Al32Co15Zr12 (P4/mmm, tetragonal)
functional: DFT (PBEsol)
total magnetic moment: 0.00 μB per formula unit

Nb3PbS6 (P6_3/mcm, hexagonal)
functional: r2SCAN meta-GGA
total magnetic moment: 0.00 μB per formula unit